According to DFT-r2SCAN, tetragonal MnNb5Ge2 (P-4m2, no. 115) (remark: doubtful: a missing or small moment may come from starting with too little spin, or none) has a unit cell volume of 128.5 Å³, a number of formula units Z of 1 and a volume per atom of 16.06 Å³.
According to MACE-MPA-0+D3(BJ) (machine-learned potential), cubic AgTaO3 (silver tantalate) (Pm-3m, no. 221) has a unit cell volume (5 atoms) of 63.37 Å³.
At the PET-OMAD-S+D3(BJ) (machine-learned potential) level, trigonal Al4Se3S (P3m1, no. 156) shows a unit-cell volume of 180.9 Å³ and a number of formula units Z of 1.
At the r²SCAN+U level, monoclinic Cr2P5O15 (P2/c, no. 13) shows a volume of the unit cell (44 atoms) of 540.8 Å³.
At the r²SCAN+SOC level, cubic TiAu2Al (Fm-3m, no. 225) shows a cell volume of 262.1 Å³ and a number of atoms in the cell of 16.
At the DFT-PBEsol level, hexagonal Fe3Co2Ni9P7 (P-6, no. 174) shows a volume of the unit cell (21 atoms) of 227.2 Å³.
According to DFT-r2SCAN, hexagonal Hf5Ru8Pt15B4 (P-6m2, no. 187) has a unit-cell volume of 458.2 Å³ and a number of atoms in the cell of 32.
According to PET-MAD-S 1.6 (machine-learned potential), cubic WN2 (tungsten dinitride) (Fd-3m, no. 227) has a cell volume (Z = 8) of 618.6 Å³.
At the Stillinger-Weber (force field) level, HgZnSe2 (P3m1) shows a cell volume of 101.1 Å³, a number of formula units Z of 1 and a volume per atom of 25.27 Å³.
According to DFT-PBE, marcasite-type iron diselenide (Pnnm, no. 58) has a cell volume of 100.4 Å³ and a number of atoms in the cell of 6.
At the SevenNet-0 (machine-learned potential) level, trigonal NbZrTaO6 (P3m1, no. 156) shows a conventional cell volume (9 atoms) of 96.92 Å³.
At the CHGNet 0.3.0 (machine-learned potential) level, rhombohedral CoRhF6 (R-3, no. 148) shows a unit cell volume (hexagonal axes) of 308.8 Å³ and a number of atoms in the cell of 24.
According to PBE+D3(BJ), MoSTe (P63mc) has a unit cell volume of 121.7 Å³, a number of formula units Z of 2 and a volume per atom of 20.29 Å³.
According to DFT-r2SCAN, monoclinic Ra2SiO4 (C2/m, no. 12) has a conventional cell volume of 490.3 Å³, a number of formula units Z of 4 and a volume per atom of 17.51 Å³.
At the DFT-PBEsol level, NiSn (Pm-3m) shows a cell volume V of 31.41 Å³ and a number of formula units Z of 1.
At the DFT-PBE level, RuO2 (P42/mnm) shows a volume of the unit cell (6 atoms) of 63.84 Å³.
At the DFT-r2SCAN level, TaLuS2 (P-6m2) shows a unit-cell volume of 83.61 Å³ and a number of formula units Z of 1.
According to MACE-MPA-0 (machine-learned potential), hexagonal Sc6RuS2 (P-62m, no. 189) has a volume of the conventional unit cell (Z = 1) of 169.1 Å³ and a volume per atom of 18.78 Å³.
According to DFT-HSE06, monoclinic Ca2VN3 (C2/c, no. 15) has a volume of the unit cell of 339.7 Å³, a number of formula units Z of 4 and a volume per atom of 14.15 Å³.
According to DFT-PBEsol, trigonal Cd4SSe2Te (P3m1, no. 156) has a unit cell volume (8 atoms) of 230.1 Å³.
At the PET-OMAD-S (machine-learned potential) level, rhombohedral In2Zn5 (R-3m, no. 166) shows a volume of the conventional unit cell (hexagonal axes, Z = 3) of 385.9 Å³.
According to DFT (LDA), wurtzite cadmium telluride (P63mc, no. 186) has a unit cell volume (4 atoms) of 131.8 Å³.
According to vdW-DF2, trigonal MgZnSe2 (P3m1, no. 156) has a unit-cell volume of 109.5 Å³ and a number of formula units Z of 1.
At the SevenNet-0 (machine-learned potential) level, B27 iron monoboride shows a unit-cell volume of 63.82 Å³ and a number of atoms in the cell of 8.
According to DFT-r2SCAN, tetragonal PrCoGe (P4/nmm, no. 129) has a cell volume V (6 atoms) of 123.2 Å³.
According to r²SCAN+rVV10, orthorhombic HgCdAsI (Pmma, no. 51) has a conventional cell volume (Z = 4) of 527.5 Å³.
According to rev-vdW-DF2, B2 YMg (Pm-3m) has a unit cell volume of 53.84 Å³ and a number of formula units Z of 1.
According to r²SCAN+D4, trigonal ZrTeSe (P3m1, no. 156) has a unit cell volume of 86.67 Å³ and a number of atoms in the cell of 3.
At the DFT-HSE06 level, cubic Nb3Rh (Pm-3n, no. 223) shows a conventional cell volume (Z = 2) of 134.6 Å³.
At the r²SCAN+rVV10 level, rhombohedral MoAg (R-3m, no. 166) shows a unit cell volume (hexagonal axes, Z = 3) of 96.26 Å³.
According to LAK, Fr2TeCl6 (Fm-3m) has a volume of the unit cell of 1191 Å³ and a number of atoms in the cell of 36.
According to DFT-PBE, trigonal In2NiSn (P3m1, no. 156) has a cell volume of 91.46 Å³, a number of atoms in the cell of 4 and a volume per atom of 22.86 Å³.